Simulation summary

Task: estimate the hybrid DFT (HSE06) result for the O_i defect in zincblende SiGe (an ordered alloy) (remark: shallow levels aren't counted).
Answer: only thermodynamically stable charge state 0 e

Task: estimate the hybrid DFT (HSE06) result for Be on Ga's site in zinc-blende GaP in F-43m (remark: shallow levels aren't counted).
Answer: only thermodynamically stable charge state -1 e

Q: What does hybrid DFT (HSE06) give for the S_N-Be_Ga complex in α-GaN (remark: shallow levels aren't counted)?
A: The only thermodynamically stable charge state is 0 e.